Simulation summary

monoclinic Ba$_3$NiC$_4$ (C2/m) by DFT-r2SCAN → Bader partial charge averaged over Ba sites 1.26 e, Bader partial charge averaged over Ni sites -0.20 e, Bader partial charge averaged over C sites -0.90 e
orthorhombic Sc$_5$Au$_2$Si$_2$ (Cmce) by DFT-r2SCAN → Bader partial charge averaged over Sc sites 1.55 e, Bader partial charge averaged over Au sites -1.96 e, Bader partial charge averaged over Si sites -1.92 e
cubic HfCoPdGa (F-43m) by DFT-r2SCAN → Bader partial charge averaged over Hf sites 1.61 e, Bader partial charge averaged over Co sites -0.46 e, Bader partial charge averaged over Pd sites -1.18 e, Bader partial charge averaged over Ga sites 0.02 e
monoclinic CaPdF$_4$ (P2$_1$/c) by DFT-r2SCAN → Bader partial charge averaged over Ca sites 1.70 e, Bader partial charge averaged over Pd sites 1.32 e, Bader partial charge averaged over F sites -0.76 e